Computed values

Nb$_6$Ta$_5$Ti [Immm] was studied in MACE-MPA-0 (machine-learned potential), where its cell volume V equals 435.8 Å³, its number of atoms in the cell equals 24 and its volume per atom equals 18.16 Å³.

CuIn3P2S2 [P-4m2] was studied in r²SCAN, where its unit cell volume equals 187.7 Å³ and its number of atoms in the cell equals 8.

Within PBEsol, GaAl$_4$P$_4$As [R3m] is found to have a unit-cell volume (hexagonal axes) of 625.6 Å³, a number of atoms in the cell of 30 and a volume per atom of 20.85 Å³.

TiTaN$_2$ [P4/mmm] was studied in r²SCAN, where its unit-cell volume (4 atoms) equals 40.38 Å³.

RuCuNb$_2$ [P4/mmm] was studied in PET-OMat-S (machine-learned potential), where its unit cell volume equals 62.77 Å³ and its number of atoms in the cell equals 4.

Li$_2$ZnMo$_2$N$_4$ [R-3m] was studied in r²SCAN, where its volume of the unit cell (hexagonal axes) equals 248.7 Å³ and its number of formula units Z equals 3.

Ga3NP2 [P3m1] was studied in PBEsol, where its unit cell volume (6 atoms) equals 102.5 Å³.

AgZr [P-3m1] was studied in TM, where its volume of the conventional unit cell equals 79.03 Å³ and its number of atoms in the cell equals 4.

Na$_2$BiIO$_6$ [Fm-3m] was studied in LDA, where its cell volume V (Z = 4) equals 580.6 Å³.

Cu$_3$Sn$_4$ [C2/m] was studied in r²SCAN+D3(BJ)-ATM, where its unit cell volume equals 271.6 Å³, its number of atoms in the cell equals 14 and its volume per atom equals 19.40 Å³.

Sc$_3$Zn$_2$Cd [P4/mmm] was studied in PBEsol, where its unit cell volume equals 114.1 Å³ and its number of atoms in the cell equals 6.

Al$_4$AsP$_3$ [P3m1] was studied in LDA, where its cell volume equals 164.5 Å³, its number of formula units Z equals 1 and its volume per atom equals 20.57 Å³.

Rb$_2$TiClBr$_5$ [I4mm] was studied in r²SCAN, where its unit cell volume (18 atoms) equals 574.6 Å³.

RbKHfTaON$_3$ [Pbca] was studied in r²SCAN, where its cell volume equals 1217 Å³ and its number of formula units Z equals 8.

AgAuIn$_4$ [I422] was studied in HSE03, where its cell volume (12 atoms) equals 270.9 Å³ and its volume per atom equals 22.57 Å³.

HfInS [P4/nmm] was studied in r²SCAN, where its unit-cell volume (Z = 2) equals 119.7 Å³.